Simulation summary

Q: What does r2SCAN+rVV10 give for orthorhombic Cu3AsS4(110) deposited on tetragonal SnO2(100)?
A: The work of separation is 0.442 J/m², the shortest nearest-neighbour distance across the interface is 2.04 Å and the interfacial dipole is -0.959 eV.

Task: estimate the r2SCAN with HSE06 band edges result for MgIr2 on ZnO(0001) (remark: this method failed its lab check).
Answer: n-type Schottky barrier -1.27 eV and p-type Schottky barrier 3.77 eV